{"formula": "SiC", "sg": "P63mc", "xc": "DFT-r2SCAN", "K/μ": 1.12, "longitudinal speed of sound [km/s]": 12.4, "v_t [km/s]": 7.93, "mean sound speed [km/s]": 8.72, "Debye characteristic temperature [K]": 1191, "lower limit of lattice thermal conductivity [W/(m·K)]": 3.3, "expt.": "SiC (3C, F-43m): Debye temperature = 1200 K (quoted as acoustic-phonon Debye temperature, approximate); SiC (phase not stated): longitudinal speed of sound = 11.82 km/s (ceramic, 293 K, sintered), transverse speed of sound = 7.27 km/s"}
{"formula": "MgPdCuSn", "sg": "F-43m", "xc": "DFT-r2SCAN", "remark": "metallic, and in good metals electrons carry most of the heat", "K/μ": 3.27, "longitudinal speed of sound [km/s]": 4.40, "v_t [km/s]": 2.05, "mean sound speed [km/s]": 2.31, "Debye characteristic temperature [K]": 271, "lower limit of lattice thermal conductivity [W/(m·K)]": 0.74}
{"formula": "KP (potassium monophosphide)", "sg": "P212121", "xc": "r²SCAN+rVV10", "K/μ": 1.99, "longitudinal speed of sound [km/s]": 4.26, "v_t [km/s]": 2.34, "mean sound speed [km/s]": 2.60, "Debye characteristic temperature [K]": 258, "lower limit of lattice thermal conductivity [W/(m·K)]": 0.55}
{"formula": "LaCu4Si2", "sg": "Cmmm", "xc": "DFT-r2SCAN", "remark": "metallic, and in good metals electrons carry most of the heat", "K/μ": 1.79, "longitudinal speed of sound [km/s]": 5.48, "v_t [km/s]": 3.10, "mean sound speed [km/s]": 3.45, "Debye characteristic temperature [K]": 412, "lower limit of lattice thermal conductivity [W/(m·K)]": 1.0}
{"formula": "SrCo3(PO4)3", "sg": "Imma", "xc": "r²SCAN+U", "K/μ": 2.03, "longitudinal speed of sound [km/s]": 6.92, "v_t [km/s]": 3.77, "mean sound speed [km/s]": 4.21, "Debye characteristic temperature [K]": 550, "lower limit of lattice thermal conductivity [W/(m·K)]": 1.5}
{"formula": "C4H4ILiO5", "sg": "P21/c", "xc": "r²SCAN+rVV10", "K/μ": 2.79, "longitudinal speed of sound [km/s]": 3.34, "v_t [km/s]": 1.65, "mean sound speed [km/s]": 1.85, "Debye characteristic temperature [K]": 240, "lower limit of lattice thermal conductivity [W/(m·K)]": 0.70}
{"formula": "Sc3Pt2Ga4", "sg": "C2/m", "xc": "DFT-r2SCAN", "remark": "metallic, and in good metals electrons carry most of the heat", "K/μ": 1.88, "longitudinal speed of sound [km/s]": 4.93, "v_t [km/s]": 2.75, "mean sound speed [km/s]": 3.07, "Debye characteristic temperature [K]": 353, "lower limit of lattice thermal conductivity [W/(m·K)]": 0.87}
{"formula": "Pd5Sn", "sg": "Cmme", "xc": "DFT-r2SCAN", "remark": "metallic, and in good metals electrons carry most of the heat", "K/μ": 3.65, "longitudinal speed of sound [km/s]": 4.53, "v_t [km/s]": 2.03, "mean sound speed [km/s]": 2.29, "Debye characteristic temperature [K]": 273, "lower limit of lattice thermal conductivity [W/(m·K)]": 0.77}
{"formula": "CaMgSn", "sg": "P-62m", "xc": "DFT-r2SCAN", "K/μ": 1.19, "longitudinal speed of sound [km/s]": 4.99, "v_t [km/s]": 3.14, "mean sound speed [km/s]": 3.46, "Debye characteristic temperature [K]": 344, "lower limit of lattice thermal conductivity [W/(m·K)]": 0.70}
{"formula": "ordered K0.875Li0.125Si", "sg": "Pa-3", "xc": "DFT-r2SCAN", "K/μ": 1.91, "longitudinal speed of sound [km/s]": 4.36, "v_t [km/s]": 2.42, "mean sound speed [km/s]": 2.70, "Debye characteristic temperature [K]": 257, "lower limit of lattice thermal conductivity [W/(m·K)]": 0.52}
{"formula": "BiVS2", "sg": "P-1", "xc": "DFT-r2SCAN", "remark": "metallic, and in good metals electrons carry most of the heat", "K/μ": 3.17, "longitudinal speed of sound [km/s]": 3.84, "v_t [km/s]": 1.81, "mean sound speed [km/s]": 2.04, "Debye characteristic temperature [K]": 217, "lower limit of lattice thermal conductivity [W/(m·K)]": 0.53}
{"formula": "Y3HfRu4", "sg": "P4/mmm", "xc": "DFT-r2SCAN", "remark": "metallic, and in good metals electrons carry most of the heat", "K/μ": 2.25, "longitudinal speed of sound [km/s]": 4.83, "v_t [km/s]": 2.55, "mean sound speed [km/s]": 2.85, "Debye characteristic temperature [K]": 319, "lower limit of lattice thermal conductivity [W/(m·K)]": 0.78}